Calculated properties

## full-Heusler Pd2MnSn
RPBE results
unit-cell edge length a: 6.488 Å
expt.: a = 6.38 Å (L21, 298 K)

## In3GaSe4 [R3m], Sn substituting for In (site 2 of 3), 1 in 12
r2SCAN+D3(BJ) results
unit-cell edge length a: 3.965 Å
c: 50.22 Å
mean dopant–neighbour distance over the 4 closest atoms: 2.756 Å
atomic volume change ΔΩ/Ω0: 0.784 %